When Mg2B3H13 (space group No. 9) is calculated with a learned potential, harmonic, on a structure that the potential relaxed and DFT didn't, the upper edge divided by lower edge of the lowest-frequency gap in the phonon spectrum computed with a machine-learning force field (1 without a gap) is 1.22, the MLIP zero-point energy E_ZPE is 200.3 meV/atom and the vibrational entropy at 298 K from a machine-learning potential is 202 J/(mol K).

We ran PET-MAD, harmonic (on a structure that the potential relaxed and DFT didn't) on MoTc2Ga2Ge4 (space group No. 107) and found that its upper edge divided by lower edge of the lowest-frequency gap in the phonon spectrum computed with a machine-learning force field (1 without a gap) is 1, its MLIP zero-point energy E_ZPE is 33.1 meV/atom, its vibrational entropy at 298 K from a machine-learning potential is 274.5 J/(mol K) and its lattice specific heat Cv at 298 K (harmonic phonons, ML potential) is 210.6 J/(mol K).

When HfGeS (space group P4/nmm) (element: Ge) is calculated with a learned potential, harmonic, on a structure that the potential relaxed and DFT didn't, the upper edge divided by lower edge of the lowest-frequency gap in the phonon spectrum computed with a machine-learning force field (1 without a gap) is 1, the MLIP zero-point energy E_ZPE is 37.5 meV/atom, the vibrational entropy at 298 K from a machine-learning potential is 86.7 J/(mol K), the Ge phonon band center (MLIP) is 196 cm⁻¹ and the single-axis rms vibrational amplitude of germanium at 298 K with a machine learning interatomic potential is 0.063 Å.

We ran a learned potential, harmonic, on a structure that the potential relaxed and DFT didn't on NiGa (space group No. 191) and found that its upper edge divided by lower edge of the lowest-frequency gap in the phonon spectrum computed with a machine-learning force field (1 without a gap) is 1, its MLIP zero-point energy E_ZPE is 34.3 meV/atom and its vibrational entropy at 298 K from a machine-learning potential is 61.6 J/(mol K).

When Ba2ThP2S (space group No. 164) is calculated with PET-MAD, harmonic (on a structure that the potential relaxed and DFT didn't), the upper edge divided by lower edge of the lowest-frequency gap in the phonon spectrum computed with a machine-learning force field (1 without a gap) is 1.23, the MLIP zero-point energy E_ZPE is 26.3 meV/atom, the vibrational entropy at 298 K from a machine-learning potential is 229.2 J/(mol K) and the lattice specific heat Cv at 298 K (harmonic phonons, ML potential) is 142.8 J/(mol K).

We ran a learned potential, harmonic, on a structure that the potential relaxed and DFT didn't on CdCoTc2O6 (space group No. 146) and found that its upper edge divided by lower edge of the lowest-frequency gap in the phonon spectrum computed with a machine-learning force field (1 without a gap) is 1.11, its MLIP zero-point energy E_ZPE is 64.5 meV/atom and its vibrational entropy at 298 K from a machine-learning potential is 197 J/(mol K).

We ran a learned potential, harmonic, on a structure that the potential relaxed and DFT didn't on Li2WO4 (space group P212121) and found that its upper edge divided by lower edge of the lowest-frequency gap in the phonon spectrum computed with a machine-learning force field (1 without a gap) is 1.02, its MLIP zero-point energy E_ZPE is 76.5 meV/atom and its vibrational entropy at 298 K from a machine-learning potential is 116.2 J/(mol K). Measurements on Li2WO4 (trigonal, R-3) find a standard entropy of 113 J/(mol K).

We ran a learned potential, harmonic, on a structure that the potential relaxed and DFT didn't on KBaZrNbO6 (space group No. 216) and found that its upper edge divided by lower edge of the lowest-frequency gap in the phonon spectrum computed with a machine-learning force field (1 without a gap) is 1.03, its MLIP zero-point energy E_ZPE is 56.8 meV/atom and its vibrational entropy at 298 K from a machine-learning potential is 225 J/(mol K).

When MnB2O4 (space group I-4) is calculated with PET-OMat, harmonic (on a structure that the potential relaxed and DFT didn't), the upper edge divided by lower edge of the lowest-frequency gap in the phonon spectrum computed with a machine-learning force field (1 without a gap) is 1, the MLIP zero-point energy E_ZPE is 106.1 meV/atom, the vibrational entropy at 298 K from a machine-learning potential is 83.3 J/(mol K) and the lattice specific heat Cv at 298 K (harmonic phonons, ML potential) is 99.4 J/(mol K).

When RaCd2As2 (space group No. 139) is calculated with PET-MAD, harmonic (on a structure that the potential relaxed and DFT didn't), the upper edge divided by lower edge of the lowest-frequency gap in the phonon spectrum computed with a machine-learning force field (1 without a gap) is 1.15, the MLIP zero-point energy E_ZPE is 17.3 meV/atom, the vibrational entropy at 298 K from a machine-learning potential is 245.0 J/(mol K) and the lattice specific heat Cv at 298 K (harmonic phonons, ML potential) is 122.0 J/(mol K).

We ran a learned potential, harmonic, on a structure that the potential relaxed and DFT didn't on KAg2VO4 (space group No. 121) and found that its upper edge divided by lower edge of the lowest-frequency gap in the phonon spectrum computed with a machine-learning force field (1 without a gap) is 1.03, its MLIP zero-point energy E_ZPE is 52.4 meV/atom and its vibrational entropy at 298 K from a machine-learning potential is 248.8 J/(mol K).

When Na3Al3B4O12 (space group No. 220) (element: Na) is calculated with a learned potential, harmonic, on a structure that the potential relaxed and DFT didn't, the upper edge divided by lower edge of the lowest-frequency gap in the phonon spectrum computed with a machine-learning force field (1 without a gap) is 1.09, the MLIP zero-point energy E_ZPE is 101.4 meV/atom, the vibrational entropy at 298 K from a machine-learning potential is 367 J/(mol K), the Na phonon band center (MLIP) is 186 cm⁻¹ and the single-axis rms vibrational amplitude of sodium at 298 K with a machine learning interatomic potential is 0.156 Å.

When ZrCo2Si2 (space group No. 139) is calculated with PET-MAD, harmonic (on a structure that the potential relaxed and DFT didn't), the upper edge divided by lower edge of the lowest-frequency gap in the phonon spectrum computed with a machine-learning force field (1 without a gap) is 1.23, the MLIP zero-point energy E_ZPE is 51.7 meV/atom, the vibrational entropy at 298 K from a machine-learning potential is 112.0 J/(mol K) and the lattice specific heat Cv at 298 K (harmonic phonons, ML potential) is 105.5 J/(mol K).

When Nb2Sn (space group Pnma) (element: Sn) is calculated with a learned potential, harmonic, on a structure that the potential relaxed and DFT didn't, the upper edge divided by lower edge of the lowest-frequency gap in the phonon spectrum computed with a machine-learning force field (1 without a gap) is 1, the MLIP zero-point energy E_ZPE is 31.1 meV/atom, the vibrational entropy at 298 K from a machine-learning potential is 96.6 J/(mol K), the Sn phonon band center (MLIP) is 152 cm⁻¹ and the single-axis rms vibrational amplitude of tin at 298 K with a machine learning interatomic potential is 0.064 Å.

When BiCrO3 (space group Cmcm) is calculated with PET-OMat, harmonic (on a structure that the potential relaxed and DFT didn't), the upper edge divided by lower edge of the lowest-frequency gap in the phonon spectrum computed with a machine-learning force field (1 without a gap) is 1, the MLIP zero-point energy E_ZPE is 58.5 meV/atom, the vibrational entropy at 298 K from a machine-learning potential is 108.5 J/(mol K) and the lattice specific heat Cv at 298 K (harmonic phonons, ML potential) is 100.5 J/(mol K).

We ran a learned potential, harmonic, on a structure that the potential relaxed and DFT didn't on RuIrSb2 (space group P21/m) (element: Sb) and found that its upper edge divided by lower edge of the lowest-frequency gap in the phonon spectrum computed with a machine-learning force field (1 without a gap) is 1, its MLIP zero-point energy E_ZPE is 28.9 meV/atom, its vibrational entropy at 298 K from a machine-learning potential is 138.8 J/(mol K), its Sb phonon band center (MLIP) is 163 cm⁻¹ and its single-axis rms vibrational amplitude of antimony at 298 K with a machine learning interatomic potential is 0.063 Å.